First-principles data

We ran r2SCAN with HSE06 band edges on the O vacancy in calcium tin oxide (Ca$_{2}$SnO$_{4}$) [Imma] (site multiplicity 8, Wyckoff letter h, frac. coords 0 0.04 0.25) (remark: further charges may be stable) and found that its ZPL position for hole capture by a center of charge +1 is 2.28 eV and its average phonon energy ⟨ħω⟩ for hole trapping at a defect of charge +1 is 47 meV.
When Ta$_{4}$AuC$_{2}$P [P$\bar{6}$m2] is calculated with r2SCAN, the bare intraband plasma frequency ħω_p is 4.10 eV, the minimum unscreened plasma energy over polarizations is 3.31 eV, the position of the lowest plasmon resonance is 22.16 eV, the Q$_{LSP}$ (−ε′/ε″) at 633 nm is 0.01, the α$_{s}$ (opaque sample) is 42 % and the daylight transmission at 10 nm thickness is 23 %.
When rhombohedral Sb2Te3 [R-3m] (+0.8% uniaxial strain along [1-100]) is calculated with r2SCAN+D3(BJ), the lowest zone-centre optic mode frequency (negative when imaginary) is 47.68 cm⁻¹.
When the neutral Si vacancy in calcium platinum silicide (CaPtSi) [P2$_{1}$/c] (μ_Si at the Si-rich limit) is calculated with r2SCAN, the E$_{f}$ (unrelaxed) is 2.96 eV and the total magnetic moment change ΔM is 0.0 Bohr magnetons.
When the Sr-Mg-Zn compound Sr$_{2}$Mg$_{15}$Zn$_{2}$ [R$\bar{3}$m] is calculated with r2SCAN, the stiffness coefficient c$_{11}$ is 62.4 GPa, the stiffness coefficient c$_{12}$ is 26.3 GPa, the stiffness coefficient c$_{13}$ is 14.7 GPa, the stiffness coefficient c$_{33}$ is 79.2 GPa, the stiffness coefficient c$_{44}$ is 21.2 GPa and the stiffness coefficient c$_{14}$ is -1.0 GPa.
When Na2InCrS4 [P2/m] is calculated with r2SCAN, the magnetization M is 0.00 Bohr magnetons per atom.
We ran r2SCAN+U + spin-orbit coupling on electrons in Li2NiO2 [Immm] and found that its Seebeck coefficient at 600 K and a carrier concentration of 1e+18 cm⁻³ is -739 μV/K, its Seebeck coefficient at 600 K and a carrier concentration of 1e+19 cm⁻³ is -541 μV/K, its Seebeck coefficient at 600 K and a carrier concentration of 1e+20 cm⁻³ is -345 μV/K and its Seebeck coefficient at 600 K and a carrier concentration of 1e+21 cm⁻³ is -164 μV/K.
We ran HSE06 on Ga5PAs3Sb [R3m] (+2.25% uniaxial strain along [11-20]) and found that its computed E$_{g}$^dir is 0.268 eV.
We ran r2SCAN on the (101) surface of LaFe2Si2 [I4/mmm] (ending in Si over Fe) and found that its vertical relaxation of surface silicon (negative towards the centre of the slab) is -0.03 Å.
We ran r2SCAN with HSE06 band edges on interstitial O in TiGeO4 [P21/c] (remark: further charges may be stable) and found that its ZPL position for hole capture by a center of charge -2 is 1.62 eV and its crossing-point barrier for nonradiative multiphonon hole capture by the center in charge state -2 is 0.04 eV.
When the Y-Au compound YAu$_{3}$ [Fm$\bar{3}$m] is calculated with r2SCAN, the ⟨ε$_{2}$^inter⟩ (800–2500 nm) is 45.
We ran r2SCAN + spin-orbit coupling on electron transport in IrSbSe$_{4}$ [C2/m] (remark: The undoped crystal's own electrons and holes change the coefficient by 10 μV/K or more up to 10¹⁸ per cm³ at 600 K and up to 10¹⁹ at 900 K, and the second set's often at heavier doping and lower temperature too. Those values, of which some even have their sign reversed, hang on the gap, and on giving electrons and holes the same relaxation time. r2SCAN usually makes a gap too narrow. HSE06 gives these bands a gap of 0.95 eV) and found that its Seebeck coefficient at room temperature and a carrier concentration of 1e+18 cm⁻³ is -565 μV/K, its Seebeck coefficient at room temperature and a carrier concentration of 1e+19 cm⁻³ is -373 μV/K, its Seebeck coefficient at room temperature and a carrier concentration of 1e+20 cm⁻³ is -213 μV/K and its Seebeck coefficient at room temperature and a carrier concentration of 1e+21 cm⁻³ is -88 μV/K.